## BaMgOS [Cmcm]
r2SCAN meta-GGA results
volume of the conventional unit cell: 327.4 Å³
number of atoms in the cell: 16